compound, space group, theory, Sommerfeld coefficient γ in r2SCAN [mJ/(mol K²)]
orthorhombic scandium ruthenium boride (ScRuB2), #62, r2SCAN with the coupling to phonons, 8.33
trigonal LiB2C2, #164, r2SCAN with the coupling to phonons, 6.04